Simulation summary

Y4Pd5Pt [C2/m, #12] by r2SCAN => average Bader volume of Y 15.2 Å³, average Bader volume of Pd 23.8 Å³, average Bader volume of Pt 23.9 Å³
Ag15Al4Sn [P4/mmm, #123] by r2SCAN => average Bader volume of Ag 18.2 Å³, average Bader volume of Al 12.1 Å³, average Bader volume of Sn 20.5 Å³
La2In3Sn3 [Pmmm, #47] by r2SCAN => average Bader volume of La 23.4 Å³, average Bader volume of In 27.2 Å³, average Bader volume of Sn 30.3 Å³
TlCuZn2Br6 [C2/c, #15] by r2SCAN+rVV10 => average Bader volume of Tl 33.6 Å³, average Bader volume of Cu 16.9 Å³, average Bader volume of Zn 13.8 Å³, average Bader volume of Br 36.2 Å³
C12H13CdNO6S2 [P2_1, #4] by r2SCAN+rVV10 => average Bader volume of N 14.3 Å³, average Bader volume of H 6.4 Å³, average Bader volume of Cd 14.5 Å³, average Bader volume of C 9.1 Å³, average Bader volume of O 16.8 Å³, average Bader volume of S 13.9 Å³
Ca3CrN3 [P63/m] by r2SCAN => average Bader volume of Ca 13.9 Å³, average Bader volume of Cr 14.3 Å³, average Bader volume of N 17.7 Å³
LiVF3 [R3c, #161] by r2SCAN+U => average Bader volume of Li 3.0 Å³, average Bader volume of V 10.3 Å³, average Bader volume of F 13.7 Å³
Ta2NiIr [I4/mmm, #139] by r2SCAN => average Bader volume of Ta 13.5 Å³, average Bader volume of Ni 12.8 Å³, average Bader volume of Ir 20.1 Å³
C7H5BrO3 [P-1] by r2SCAN+rVV10 => average Bader volume of C 9.1 Å³, average Bader volume of H 4.6 Å³, average Bader volume of O 17.0 Å³, average Bader volume of Br 36.1 Å³
Y3RhIn3Ge2 [P-62m, #189] by r2SCAN => average Bader volume of Y 16.6 Å³, average Bader volume of Rh 23.3 Å³, average Bader volume of In 22.4 Å³, average Bader volume of Ge 28.3 Å³
La2Pd3ZnAs4 [P-4m2, #115] by r2SCAN => average Bader volume of La 22.1 Å³, average Bader volume of Pd 19.1 Å³, average Bader volume of Zn 14.7 Å³, average Bader volume of As 20.6 Å³
Hf2ZnN [Cmcm, #63] by r2SCAN => average Bader volume of Hf 14.5 Å³, average Bader volume of Zn 19.2 Å³, average Bader volume of N 11.5 Å³
C11H13N3O9Zn [P-1, #2] by r2SCAN+rVV10 => average Bader volume of N 13.9 Å³, average Bader volume of H 3.3 Å³, average Bader volume of Zn 10.5 Å³, average Bader volume of C 8.4 Å³, average Bader volume of O 17.1 Å³
Nb3Fe2 [P4/mmm] by r2SCAN => average Bader volume of Nb 15.7 Å³, average Bader volume of Fe 14.9 Å³
Mg5Ga2 [Ibam, #72] by r2SCAN => average Bader volume of Mg 8.2 Å³, average Bader volume of Ga 50.1 Å³
La2Mg4CuAu [Amm2, #38] by r2SCAN => average Bader volume of La 27.7 Å³, average Bader volume of Mg 13.5 Å³, average Bader volume of Cu 39.3 Å³, average Bader volume of Au 44.3 Å³
CaPd5P [P4/mmm, #123] by r2SCAN => average Bader volume of Ca 11.3 Å³, average Bader volume of Pd 17.8 Å³, average Bader volume of P 12.5 Å³
YLF (LiYF4) by r2SCAN => average Bader volume of Li 3.1 Å³, average Bader volume of Y 11.6 Å³, average Bader volume of F 14.2 Å³
Tl2LaPmS4 [P2/m] by r2SCAN+rVV10 => average Bader volume of Tl 30.8 Å³, average Bader volume of La 21.1 Å³, average Bader volume of Pm 18.7 Å³, average Bader volume of S 30.7 Å³
YScRuPd [F-43m, #216] by r2SCAN => average Bader volume of Y 14.0 Å³, average Bader volume of Sc 11.1 Å³, average Bader volume of Ru 25.8 Å³, average Bader volume of Pd 23.7 Å³
NpAm2N4 [Pbam, #55] by r2SCAN => average Bader volume of Np 15.0 Å³, average Bader volume of Am 17.9 Å³, average Bader volume of N 13.1 Å³
Pd5InBi [P4/mmm, #123] by r2SCAN => average Bader volume of Pd 17.8 Å³, average Bader volume of In 14.6 Å³, average Bader volume of Bi 22.0 Å³
C14H10O2 [P-1, #2] by r2SCAN+rVV10 => average Bader volume of C 10.0 Å³, average Bader volume of H 6.5 Å³, average Bader volume of O 16.1 Å³
CrFeNi2 [P4/mmm, #123] by r2SCAN => average Bader volume of Cr 10.2 Å³, average Bader volume of Fe 11.3 Å³, average Bader volume of Ni 12.1 Å³
Fe12CoGe3 [Pm-3m, #221] by r2SCAN => average Bader volume of Fe 11.3 Å³, average Bader volume of Co 11.8 Å³, average Bader volume of Ge 14.7 Å³
CH3N4NaO2 [P21/c] by r2SCAN+rVV10 => average Bader volume of Na 8.3 Å³, average Bader volume of C 4.3 Å³, average Bader volume of O 18.4 Å³, average Bader volume of N 12.6 Å³, average Bader volume of H 2.0 Å³
Tl3Sc2CrSe6 [C2/m, #12] by r2SCAN+rVV10 => average Bader volume of Tl 28.4 Å³, average Bader volume of Sc 10.8 Å³, average Bader volume of Cr 11.1 Å³, average Bader volume of Se 29.9 Å³
Pt3Au [R-3m, #166] by r2SCAN => average Bader volume of Pt 15.7 Å³, average Bader volume of Au 15.9 Å³
TlCoRhSe3 [P2_1/m, #11] by r2SCAN => average Bader volume of Tl 30.3 Å³, average Bader volume of Co 12.2 Å³, average Bader volume of Rh 15.4 Å³, average Bader volume of Se 26.0 Å³
Ag3IrCl7 [Cm, #8] by r2SCAN+rVV10 => average Bader volume of Ag 20.0 Å³, average Bader volume of Ir 14.3 Å³, average Bader volume of Cl 25.5 Å³
La4Mg5Sn6 [Cmc2_1, #36] by r2SCAN => average Bader volume of La 25.8 Å³, average Bader volume of Mg 8.3 Å³, average Bader volume of Sn 48.1 Å³
Pd5Pt2Zn [Pbam, #55] by r2SCAN => average Bader volume of Pd 14.7 Å³, average Bader volume of Pt 17.2 Å³, average Bader volume of Zn 10.6 Å³